[MACE-MPA-0 (machine-learned potential)] hexagonal VS (vanadium(II) sulfide) (space group P-6m2, no. 187): volume of the conventional unit cell = 25.97 Å³, number of formula units Z = 1